DFT results

We ran DFT (r2SCAN) on YGe2 (No. 141) (+1% biaxial strain parallel to (001)) and found that its density of states within about 0.2 eV of the Fermi level is 0.318 states/eV per atom, its energy relative to the unstrained cell is 1.945 meV/atom and its mean in-plane stress, positive in tension is 1.494 GPa. When rock-salt CrC (-2% biaxial strain parallel to (001)) is calculated with DFT-PBEsol, the density of states within about 0.2 eV of the Fermi level is 1.027 states/eV per atom, the mean Fermi velocity is 3.033 10⁵ m/s, the energy relative to the unstrained cell is 15.78 meV/atom and the mean in-plane stress, positive in tension is -16.09 GPa. When La2Ni2In (No. 127) is calculated with SCAN, the density of states within about 0.2 eV of the Fermi level is 0.665 states/eV per atom. We ran PBEsol+SOC on HfZr3P2 (No. 107) and found that its density of states within about 0.2 eV of the Fermi level is 0.566 states/eV per atom. We ran v2-sregTM on TaPtS4 (No. 10) and found that its density of states within about 0.2 eV of the Fermi level is 0.544 states/eV per atom. When Sn2VSSe5 (No. 156) is calculated with DFT (LDA), the density of states within about 0.2 eV of the Fermi level is 0.476 states/eV per atom, the spin polarisation near the Fermi level is 75.49 % and the largest spin moment on one atom is 1.253 μB. When NiCo2Ga3 (P4/mmm) is calculated with DFT-PBEsol, the density of states within about 0.2 eV of the Fermi level is 0.528 states/eV per atom. We ran vdW-DF2 on Sc8Te (No. 189) and found that its density of states within about 0.2 eV of the Fermi level is 1.222 states/eV per atom. We ran HISS on rock-salt TiN (Fm-3m) (+2.4% biaxial strain in the (111) plane, other dimensions held) and found that its density of states within about 0.2 eV of the Fermi level is 0.328 states/eV per atom, its mean Fermi velocity is 9.150 10⁵ m/s, its energy relative to the unstrained cell is 25.20 meV/atom and its mean in-plane stress, positive in tension is 17.20 GPa. When BaLaAuO4 (No. 107) (lattice parameters set to BaLaCuO4 values) is calculated with PBEsol+D3(BJ), the density of states within about 0.2 eV of the Fermi level is 0.308 states/eV per atom. We ran DFT (r2SCAN) on Ti4TaV3Mn2 (Amm2) and found that its density of states within about 0.2 eV of the Fermi level is 1.254 states/eV per atom. We ran hybrid DFT (HSE06) on MoN (P63/mmc) (+1% uniaxial strain along [0001], other dimensions held) and found that its density of states within about 0.2 eV of the Fermi level is 0.278 states/eV per atom, its energy relative to the unstrained cell is 2.421 meV/atom and its uniaxial stress, positive in tension is 8.090 GPa. When ZrHf3Al2C2 (P3m1) is calculated with DFT (LDA), the density of states within about 0.2 eV of the Fermi level is 0.321 states/eV per atom. When MgCdSn2Bi4 (No. 82) is calculated with DFT-PBEsol, the density of states within about 0.2 eV of the Fermi level is 0.067 states/eV per atom. When HfPtZn2 (F-43m) is calculated with DFT (r2SCAN), the density of states within about 0.2 eV of the Fermi level is 0.371 states/eV per atom and the mean Fermi velocity is 4.549 10⁵ m/s. When Hf2Ti2NbN5 (No. 166) (+2.4% biaxial strain parallel to (0001)) is calculated with DFT-PBEsol, the density of states within about 0.2 eV of the Fermi level is 0.377 states/eV per atom, the energy relative to the unstrained cell is 17.95 meV/atom and the mean in-plane stress, positive in tension is 11.05 GPa. When Mo3Sn (Pm-3n) (on the lattice of Cr3Sn) is calculated with LAK, the density of states within about 0.2 eV of the Fermi level is 0.379 states/eV per atom. We ran DFT-PBEsol on CaLaSi2 (Cmcm) (on the lattice of BaLaSi2) and found that its density of states within about 0.2 eV of the Fermi level is 0.635 states/eV per atom. We ran DFT (LDA) on ScGa2 (P6/mmm) and found that its density of states within about 0.2 eV of the Fermi level is 0.374 states/eV per atom and its mean Fermi velocity is 5.675 10⁵ m/s. We ran hybrid DFT (HSE06) on BaZn2AlSn (No. 107) and found that its density of states within about 0.2 eV of the Fermi level is 0.268 states/eV per atom. We ran HISS on the (100) surface of Ti5In2Bi (No. 139) (10.4 Å thick) and found that its density of states within about 0.2 eV of the Fermi level is 0.505 states/eV per atom. When Pd3Ag2 (No. 123) (+2% biaxial strain parallel to (001)) is calculated with AM05 (remark: doubtful), the density of states within about 0.2 eV of the Fermi level is 0.895 states/eV per atom. When CrMnPt6 (P4/mmm) (+2% biaxial strain in the (110) plane) is calculated with DFT (r2SCAN), the density of states within about 0.2 eV of the Fermi level is 1.112 states/eV per atom, the spin polarisation near the Fermi level is 40.29 %, the largest spin moment on one atom is 4.110 μB and the mean in-plane stress, positive in tension is 7.317 GPa. When V2Cu3Ir3 (No. 187) (lattice parameters set to V2Ru3Ir3 values) is calculated with DFT-PBEsol, the density of states within about 0.2 eV of the Fermi level is 0.735 states/eV per atom.